Calculated properties

* TiTaNb2 (Fm-3m): r2SCAN unit cell volume (16 atoms) 286.1 Å³